First-principles data

| Crystal | Symmetry | Method | Average Bader volume of Mg [Å³] | Average Bader volume of Hf [Å³] | Average Bader volume of Rh [Å³] | Average Bader volume of Ga [Å³] |
|---|---|---|---|---|---|---|
| MgHfRh₂Ga₂ | P3̄m1 | r2SCAN | 5.5 | 14.0 | 22.4 | 15.9 |